With PET-OMat-S (machine-learned potential), we obtain for rhombohedral VInO3 (space group R-3) a unit-cell volume (hexagonal axes, Z = 6) of 761.3 Å³.

With r2SCAN, we obtain for MgAl2Se2Te2 (space group C2) a volume of the conventional unit cell of 408.3 Å³, a number of atoms in the cell of 14 and a volume per atom of 29.16 Å³.

Calculations on cubic PdPtMgSi (space group F-43m) with r2SCAN yield a cell volume (Z = 4) of 230.7 Å³.

With PET-MAD-S 1.6 (machine-learned potential), we obtain for B1 BaTe a cell volume (Z = 4) of 349.4 Å³.

Calculations on trigonal ordered WSe0.25Te1.75 (space group P3m1) with rVV10 yield a conventional cell volume of 311.0 Å³ and a number of atoms in the cell of 12.

Calculations on hcp Pd (space group P63/mmc) with r2SCAN yield a volume of the unit cell (2 atoms) of 30.11 Å³.

With GFN1-xTB (tight binding), we obtain for R8 Ge a conventional cell volume (hexagonal axes, 24 atoms) of 538.3 Å³.

With optB88-vdW, we obtain for Al5N2As3 (space group I-4m2) a cell volume V (20 atoms) of 344.0 Å³ and a volume per atom of 17.20 Å³.

With SevenNet-0 (machine-learned potential), we obtain for cubic Ir2HfMg (space group Fm-3m) a unit cell volume (Z = 4) of 261.9 Å³.

Calculations on Hf4BiAsP2 (space group P-6m2) with MACE-MPA-0 (machine-learned potential) yield a cell volume V of 160.7 Å³ and a number of formula units Z of 1.

With HSE06, we obtain for RuW2C2N (space group Amm2) a volume of the conventional unit cell (12 atoms) of 119.9 Å³ and a volume per atom of 9.989 Å³.

With CHGNet 0.3.0 (machine-learned potential), we obtain for stannite SnMnCu2Se4 a conventional cell volume of 386.4 Å³ and a number of atoms in the cell of 16.

With HSE06, we obtain for cubic PbNiRhCd (space group F-43m) a volume of the conventional unit cell of 263.5 Å³ and a number of formula units Z of 4.

Calculations on cubic PtAgCsCl6 (space group F-43m) with LDA yield a volume of the conventional unit cell (36 atoms) of 928.1 Å³ and a volume per atom of 25.78 Å³.

With r2SCAN, we obtain for tetragonal In3PdMg12 (space group P4/mmm) a cell volume of 338.4 Å³ and a number of atoms in the cell of 16.

With PBEsol, we obtain for orthorhombic ZnCd3S2Se2 (space group Cmm2) a unit cell volume (16 atoms) of 397.4 Å³.